{"compound": "half-Heusler ScPtBi", "method": "SCAN", "unit cell volume [Å³]": 267.3, "number of atoms in the cell": 12}
{"compound": "ScOs2", "space_group": "Fd-3m", "method": "DFT (LDA)", "cell volume (Z = 8) [Å³]": 386.0}
{"compound": "Li3Al2GaO6", "space_group": "C2/m", "method": "DFT-r2SCAN", "volume of the unit cell [Å³]": 198.5, "number of formula units Z": 2, "volume per atom [Å³]": 8.269}
{"compound": "Sr7Ag7CuHg(AsO4)8", "space_group": "P1", "method": "r2SCANh", "volume of the unit cell [Å³]": 829.4, "number of formula units Z": 1}
{"compound": "AgAu7Al2", "space_group": "I4/mmm", "method": "DFT-r2SCAN", "unit cell volume [Å³]": 360.6, "number of atoms in the cell": 20, "volume per atom [Å³]": 18.03}
{"compound": "Rb2Cd2SnTe4", "space_group": "C2/m", "method": "DFT-PBEsol", "conventional cell volume [Å³]": 632.8, "number of atoms in the cell": 18}
{"compound": "K2Au2SeS", "space_group": "Pmc21", "method": "r2SCAN+SOC", "volume of the unit cell [Å³]": 384.4, "number of formula units Z": 2}
{"compound": "VNi3Si8", "space_group": "Cmmm", "method": "RPBE", "unit cell volume (Z = 2) [Å³]": 343.1}